Computed values

r2SCAN+rVV10 gives trigonal La2O3 (0001) on hexagonal ZnS (0001)A [4H polytype] an ideal work of separation (W_sep) of 0.94 J m⁻², a shortest distance across the interface of 1.99 Å and a dipole-induced potential shift at the interface of -1.52 eV.
r2SCAN+rVV10 predicts that La6AuSe5 [C2/m] has an interband ε2 at 0.5 eV of 47, an interband ε2 at 0.75 eV of 45, an interband ε2 at 1 eV of 39, an interband ε2 at 1.25 eV of 18, an interband ε2 at 1.5 eV of 8.3 and an interband ε2 at 2 eV of 3.6.
r2SCAN+U predicts that monoclinic MnOF [C2/m] (at 300 kelvin) has a percentage ratio of third-order to harmonic forces under classical thermal sampling of 15, a percentage share of four-phonon interactions in the scattering of heat-conducting phonons of 12 and a percentage contribution of tunneling to thermal conductivity of 2.
r2SCAN+U+rVV10 shifted to the HSE06 gap gives tetragonal VTl2Cl4 [I4/mmm] a refractive index at 589 nm (E ⊥ c) of 2.04 and a refractive index along the c axis at 589 nm of 2.07.
DFT (r2SCAN) predicts that orthorhombic AgSi [Immm] has a near-Fermi-level density of states (DOS, window half-width ≈ 0.2 eV) of 0.284 states/eV per atom and a ⟨vF⟩ of 6.937 10⁵ m/s.
r2SCAN+rVV10 with HSE06 band edges gives F-43m CuI(110) on Pbcn MgTe2O5(001) a valence band discontinuity ΔEv (positive if higher in the film) of -0.350 eV and a conduction band discontinuity ΔEc (positive if higher in the film) of -1.07 eV.
r2SCAN+rVV10 predicts that a-Si0.87Zr0.13O2 (remark: a learned potential made the glass; the cells have voids) has a minimum thermal conductivity at 300 K (Cahill-Pohl model) of 0.93 W/m·K, a high-temperature limit of the Cahill-Pohl minimum thermal conductivity of 1.0 W/m·K, a vL of 5.12 km s⁻¹ and a transverse sound speed cT of 3.12 km s⁻¹.
HSE06+D3 gives 1T-ZrS2 [P-3m1] a cell volume per atom of 21.4 Å3/atom.